Task: estimate the HSE06+D3 result for HgHCO3 in P-1.
Answer: unit cell volume (12 atoms) 167.0 Å³

Q: What does r2SCAN meta-GGA give for ZrCoSn in P-62m?
A: The cell volume (9 atoms) is 158.7 Å³ and the volume per atom is 17.63 Å³.